{"compound": "ZrTiCo", "space_group": "Imma", "method": "r2SCAN meta-GGA", "average Co spin magnetic moment within the atomic sphere [μB]": 0.35}